Simulation summary

PET-OMAD-S (machine-learned potential) predicts that In$_3$Ga$_2$AlAs$_6$ in C222 has a frequency of the lowest Γ-point optical mode (negative values denote imaginary frequencies) of 52.64 cm^-1, a direction-averaged lattice contribution to the thermal conductivity at 300 K of 12.80 W m⁻¹ K⁻¹ and a κ$_l$,avg (300 K, no isotope scattering) of 12.84 W m⁻¹ K⁻¹.
PET-OMat-S (machine-learned potential) predicts that B19 TiAu in Pmma (-3% biaxial strain in the (100) plane) has a frequency of the lowest Γ-point optical mode (negative values denote imaginary frequencies) of 63.77 cm^-1.
PBEsol gives Ag5Sn in R32 a frequency of the lowest Γ-point optical mode (negative values denote imaginary frequencies) of 68.38 cm^-1.
PBEsol+D3(BJ) predicts that Ga$_2$AlP$_2$Sb in I$\bar{4}$m2 has a frequency of the lowest Γ-point optical mode (negative values denote imaginary frequencies) of 59.03 cm^-1.
PBEsol gives AuAg2In in I4/mmm a frequency of the lowest Γ-point optical mode (negative values denote imaginary frequencies) of 73.70 cm^-1, a basal-plane resistivity due to electron-phonon scattering at 300 K of 5.412 uOhm cm, a phonon-limited electrical resistivity ρ$_c$ at 300 K of 7.455 uOhm cm, an EPC constant λ of 0.340 and a conduction-electron mean free path at 300 K of 16.92 nm.
HSE06 gives Ti$_3$Co$_2$Cu in P4/mmm a frequency of the lowest Γ-point optical mode (negative values denote imaginary frequencies) of 72.69 cm^-1.
PBEsol gives In$_2$Ga$_2$S$_5$Se in C2 a frequency of the lowest Γ-point optical mode (negative values denote imaginary frequencies) of 58.38 cm^-1.
PBEsol predicts that Na3WO3F3 in R3 (+2.4% uniaxial strain along [0001], other dimensions held) has a frequency of the lowest Γ-point optical mode (negative values denote imaginary frequencies) of 122.4 cm^-1, a mean high-frequency relative permittivity of 2.462, a directionally averaged long-wavelength refractive index of 1.569 and an optical birefringence (extraordinary minus ordinary) of -0.083.
PET-OMAD-S+D3(BJ) (machine-learned potential) predicts that YInAl$_2$N$_4$ in I$\bar{4}$ (+3% biaxial strain in the (001) plane) has a frequency of the lowest Γ-point optical mode (negative values denote imaginary frequencies) of 157.3 cm^-1.
PET-MAD-S 1.6 (machine-learned potential) gives Sc$_3$ZrSn$_2$ in P$\bar{4}$m2 a frequency of the lowest Γ-point optical mode (negative values denote imaginary frequencies) of 88.85 cm^-1.
WC predicts that LaGaSe2 in R-3m has a frequency of the lowest Γ-point optical mode (negative values denote imaginary frequencies) of 65.35 cm^-1.
PET-OMat-S (machine-learned potential) gives K$_2$RbPS$_4$ in I$\bar{4}$2m a frequency of the lowest Γ-point optical mode (negative values denote imaginary frequencies) of 44.05 cm^-1.